Simulation summary

an amorphous solid of 80.0% TeO2, 20.0% WO3 by moles / r²SCAN+rVV10 (remark: a learned potential made the glass) / Cahill-Pohl minimum thermal conductivity at 300 K 0.59 W/(m K) / high-temperature amorphous limit of thermal conductivity (Cahill–Pohl) 0.61 W/(m K) / longitudinal sound velocity 3.18 km/s / S-wave velocity 1.79 km/s
a-La0.5Sr0.5Ox / r²SCAN+rVV10 (remark: a learned potential made the glass) / Cahill-Pohl minimum thermal conductivity at 300 K 0.60 W/(m K) / high-temperature amorphous limit of thermal conductivity (Cahill–Pohl) 0.63 W/(m K) / longitudinal sound velocity 4.03 km/s / S-wave velocity 2.03 km/s